First-principles data

When orthorhombic Cs<sub>2</sub>NaBi (Cmcm) is calculated with DFT-HSE06, the theoretical smallest valence-to-conduction band separation at the same k-point is 0.82 eV, the theoretical band gap including spin-orbit coupling is 0.27 eV and the theoretical direct gap E<sub>g</sub>,dir with spin-orbit coupling included is 0.40 eV. When orthorhombic MgCu<sub>5</sub> (Cmmm) is calculated with DFT-r2SCAN, the partial DOS of Cu 3d states at E<sub>F</sub> per eV and Cu atom is 0.090. We ran r2SCAN+rVV10 shifted to the HSE06 gap on MgGa2Se4 (I-4) and found that its RI at 589 nm (polarization ⊥ c) is 2.60 and its real part of the refractive index for E ∥ c at 589 nm is 2.62. We ran DFT-r2SCAN on trigonal HfTaC (P3m1) and found that its λ<sub>dip</sub> (reflectance) is 440 nm and its dip reflectance is 40 %. When trigonal RbYCu<sub>2</sub>Sb<sub>2</sub> (P-3m1) is calculated with r2SCAN+rVV10, the volume-normalized absorption cross section of a small nanosphere in water (400–700 nm) is 14 μm²/μm³ and the volume-normalized absorption cross section of a small nanosphere in water (700–1350 nm) is 1.7 μm²/μm³. We ran r2SCAN with HSE06 band edges on SiGe(110) contacted by VRh<sub>3</sub> (remark: this method failed its lab check) and found that its φ<sub>Bn</sub> is 0.78 eV and its φ<sub>Bp</sub> is 0.26 eV. We ran DFT-r2SCAN on the (010) surface of triclinic Cu<sub>2</sub>V<sub>2</sub>O<sub>7</sub> (P-1) (top layer O, then O and Cu<sub>2</sub>O, from the bulk band edges) and found that its surface ionization potential (IP) is 7.14 eV. We ran DFT-HSE06 on a Te atom occupying a Sb lattice site (TeSb) in wurtzite GaSb and found that its (+/0) level relative to the valence band maximum is 0.74 eV and its donor ionization energy (+/0) is 0.00 eV.